Calculated properties

Q: What does r2SCAN+U give for CoV₅(PO₄)₆ (space group P1)?
A: The effective density of valence states at 300 K is 6.2e+20 per cm³, the distance to the next valence band of its spin is 0.20 eV and the distance to the valence top of the other spin is 0.92 eV.

Q: What does r²SCAN give for BaLaCuS₃ (space group Pnma)?
A: The rms displacement at 298 K (Cu, a) is 0.111 Å, the rms displacement at 298 K (Cu, b) is 0.127 Å, the rms displacement at 298 K (Cu, c) is 0.114 Å, the rms displacement at 298 K (S, a) is 0.090 Å, the rms displacement at 298 K (S, b) is 0.091 Å and the rms displacement at 298 K (S, c) is 0.095 Å.

Q: What does HSE06 give for Er₂CrS₄ (space group Pca2₁) (remark: 4f levels left out)?
A: The calculated least direct gap is 1.19 eV.

Task: estimate the r²SCAN result for Zr₄MoCu₃ (space group P4/mmm).
Answer: states at the Fermi level 0.67 per eV per atom